{"compound": "GaCr4Te8", "space_group": "F-43m", "method": "r2SCAN meta-GGA", "TD-DFT optical penetration depth δ_p at λ = 30.4 nm [nm]": 74.4, "TD-DFT optical penetration depth δ_p at λ = 58.4 nm [nm]": 28.9, "TD-DFT reflectivity R at λ = 30.4 nm [%]": 0.04, "TD-DFT reflectivity R at λ = 58.4 nm [%]": 4.3}